DFT results

Crystal	Symmetry	Functional	Remark	Result
orthorhombic FeSeO4	Cmcm, no. 63	r²SCAN+U	-	E_hull 76 meV/atom; volumetric mass density 4.36 g/cc
orthorhombic C5H9N2O8Sm	C2221, no. 20	r²SCAN+rVV10	4f levels left out	E_hull 131 meV/atom; volumetric mass density 2.35 g/cc
triclinic C10H9NO5S	P-1, no. 2	r²SCAN+rVV10	-	E_hull 265 meV/atom; cohesive energy 4.98 eV/atom; volumetric mass density 1.63 g/cc
RbFeF4	P4/mbm	r²SCAN+U	-	E_hull 7 meV/atom; volumetric mass density 3.89 g/cc
Rb3Y(IO3)6	P-1	DFT-r2SCAN	-	E_hull 0.0 meV/atom; cohesive energy 3.36 eV/atom; volumetric mass density 4.60 g/cc; energy of formation including the spin-orbit interaction -1.022 eV/atom
UB12H12	P31c	DFT-r2SCAN	-	E_hull 0.0 meV/atom; cohesive energy 4.57 eV/atom; volumetric mass density 2.73 g/cc; energy of formation including the spin-orbit interaction -0.248 eV/atom
orthorhombic francium copper chloride (FrCuCl2)	Cmcm, no. 63	r²SCAN+rVV10	-	E_hull 31 meV/atom; volumetric mass density 5.48 g/cc; energy of formation including the spin-orbit interaction -1.447 eV/atom
monoclinic CsLi2O3H3	P21/m, no. 11	DFT-r2SCAN	-	E_hull 0.0 meV/atom; cohesive energy 3.74 eV/atom; volumetric mass density 3.22 g/cc
monoclinic SrPuP2O8	C2/m, no. 12	r²SCAN+U	-	E_hull 11 meV/atom; volumetric mass density 5.07 g/cc
trigonal radium lead bromide (RaPb2Br6)	P-31m, no. 162	r²SCAN+rVV10	-	E_hull 79 meV/atom; cohesive energy 3.32 eV/atom; volumetric mass density 5.16 g/cc; energy of formation including the spin-orbit interaction -1.395 eV/atom
orthorhombic europium bismuth vanadium oxide (Eu3BiV4O16)	C222, no. 21	DFT-r2SCAN	-	E_hull 0.0 meV/atom; cohesive energy 5.80 eV/atom; volumetric mass density 5.55 g/cc; energy of formation including the spin-orbit interaction -2.749 eV/atom
triclinic C10H6Cl4GaNSe2	P-1, no. 2	r²SCAN+rVV10	-	E_hull 221 meV/atom; cohesive energy 4.80 eV/atom; volumetric mass density 2.41 g/cc
scheelite-type ScLiF4	-	DFT-r2SCAN	-	E_hull 0.0 meV/atom; cohesive energy 5.42 eV/atom; volumetric mass density 3.42 g/cc
monoclinic radium molybdenum fluoride (Ra2MoF8)	C2/m, no. 12	r²SCAN+U	-	E_hull 40 meV/atom; volumetric mass density 5.38 g/cc; energy of formation including the spin-orbit interaction -3.503 eV/atom
tetragonal magnesium ruthenium tantalum oxide (MgRuTaO6)	P42nm, no. 102	DFT-r2SCAN	-	E_hull 35 meV/atom; cohesive energy 5.97 eV/atom; volumetric mass density 6.72 g/cc; energy of formation including the spin-orbit interaction -2.299 eV/atom
Na5SiAs3	P21/c	DFT-r2SCAN	-	E_hull 0.0 meV/atom; cohesive energy 2.63 eV/atom; volumetric mass density 2.99 g/cc
monoclinic PuNa2SbSe4	P2/m, no. 10	r²SCAN+rVV10	-	E_hull 14 meV/atom; cohesive energy 3.69 eV/atom; volumetric mass density 5.82 g/cc
monoclinic potassium cadmium aluminum fluoride (KCd2AlF8)	P2/m, no. 10	DFT-r2SCAN	-	E_hull 84 meV/atom; cohesive energy 4.12 eV/atom; volumetric mass density 4.34 g/cc
monoclinic Tb(CH3ON)2(HCO2)3	C2, no. 5	DFT-r2SCAN	4f levels left out	E_hull 122 meV/atom; volumetric mass density 2.57 g/cc
orthorhombic rubidium lutetium beryllium selenide (RbLuBeSe3)	Cmcm, no. 63	r²SCAN+rVV10	-	E_hull 19 meV/atom; cohesive energy 4.51 eV/atom; volumetric mass density 5.38 g/cc
rhombohedral TaCu3TeS3	R3m, no. 160	DFT-r2SCAN	-	E_hull 0.0 meV/atom; cohesive energy 4.48 eV/atom; volumetric mass density 5.61 g/cc; energy of formation including the spin-orbit interaction -0.626 eV/atom
Cs2KSn2F7	C2/m	DFT-r2SCAN	-	E_hull 91 meV/atom; cohesive energy 3.90 eV/atom; volumetric mass density 4.14 g/cc; energy of formation including the spin-orbit interaction -2.654 eV/atom
rhombohedral C33H33Fe3MoO3P3	R3, no. 146	r²SCAN+rVV10	-	E_hull 258 meV/atom; cohesive energy 4.94 eV/atom; volumetric mass density 1.86 g/cc
monoclinic C6H8N4O4	Cc, no. 9	r²SCAN+rVV10	-	E_hull 383 meV/atom; cohesive energy 4.58 eV/atom; volumetric mass density 1.74 g/cc